Simulation summary

Calculations on monoclinic N6Ti5Zn (space group C2/m) with r2SCAN yield a VLT (10 nm film) of 68 %, a width of the photon-energy range with hyperbolic dispersion of 0.00 eV and a mean interband ε″ (800–2500 nm) of 25.
Calculations on orthorhombic Hf2PdPt (space group Pmn2_1) with r2SCAN yield a R at λ = 450 nm of 42 %, a R at λ = 550 nm of 50 %, a R at λ = 633 nm of 51 % and a R at λ = 650 nm of 51 %.